We ran MACE-MPA-0+D3(BJ) (machine-learned potential) on AlCr₂LaO₆ in R3, No. 146 (remark: not the ground state) and found that its second-order elastic constant C44 is 71.53 GPa, its Poisson's ratio (Voigt–Reuss–Hill average) is 0.319, its aggregate compressional wave velocity V_P is 7.402 km/s, its polycrystalline transverse sound velocity is 3.818 km/s and its Debye characteristic temperature from elastic data is 571.9 K.
We ran PET-OMat-S (machine-learned potential) on Au₂CuNi₃Sn₆ in P3̄m1, No. 164 and found that its second-order elastic constant C44 is 47.30 GPa, its Poisson's ratio (Voigt–Reuss–Hill average) is 0.323, its aggregate compressional wave velocity V_P is 3.847 km/s, its polycrystalline transverse sound velocity is 1.967 km/s and its Debye characteristic temperature from elastic data is 243.8 K.
When AlNbNiTa in F4̄3m, No. 216 is calculated with PBEsol, the second-order elastic constant C44 is 26.34 GPa, the Poisson's ratio (Voigt–Reuss–Hill average) is 0.433, the aggregate compressional wave velocity V_P is 4.507 km/s, the polycrystalline transverse sound velocity is 1.549 km/s and the Debye characteristic temperature from elastic data is 211.8 K.
When HfZnGa in P63/mmc is calculated with PET-OMat-S (machine-learned potential), the second-order elastic constant C44 is 90.50 GPa, the Poisson's ratio (Voigt–Reuss–Hill average) is 0.232, the aggregate compressional wave velocity V_P is 4.574 km/s, the polycrystalline transverse sound velocity is 2.703 km/s and the Debye characteristic temperature from elastic data is 346.6 K.
When AuNb in P4/mmm, No. 123 is calculated with PET-OMat-S (machine-learned potential), the second-order elastic constant C44 is 106.5 GPa, the Poisson's ratio (Voigt–Reuss–Hill average) is 0.324, the aggregate compressional wave velocity V_P is 4.441 km/s, the polycrystalline transverse sound velocity is 2.268 km/s and the Debye characteristic temperature from elastic data is 290.1 K.
When AlAsCdS in R3m, No. 160 is calculated with PET-OMAD-S (machine-learned potential), the second-order elastic constant C44 is 22.04 GPa, the Poisson's ratio (Voigt–Reuss–Hill average) is 0.321, the aggregate compressional wave velocity V_P is 4.752 km/s, the polycrystalline transverse sound velocity is 2.439 km/s and the Debye characteristic temperature from elastic data is 283.8 K.
We ran PET-OMat-S (machine-learned potential) on Co₇W in I4/mmm, No. 139 and found that its second-order elastic constant C44 is 160.1 GPa, its Poisson's ratio (Voigt–Reuss–Hill average) is 0.259, its aggregate compressional wave velocity V_P is 5.531 km/s, its polycrystalline transverse sound velocity is 3.156 km/s and its Debye characteristic temperature from elastic data is 465.9 K.
We ran Stillinger-Weber (force field) on HgS₃TeZn₃ in P3m1, No. 156 and found that its second-order elastic constant C44 is 26.12 GPa, its Poisson's ratio (Voigt–Reuss–Hill average) is 0.343, its aggregate compressional wave velocity V_P is 5.049 km/s, its polycrystalline transverse sound velocity is 2.468 km/s and its Debye characteristic temperature from elastic data is 288.7 K.